## Sr3CaMnO5 (C2/m)
r2SCAN+U results
unit cell volume (Z = 4): 608.4 Å³

## BaCdGaGe2 (I-4m2, tetragonal)
optPBE-vdW results
unit cell volume: 255.5 Å³
number of formula units Z: 2
volume per atom: 25.55 Å³